AgBSe2 (I-42d)
functional: HSEsol
unit cell volume: 295.8 Å³
number of atoms in the cell: 16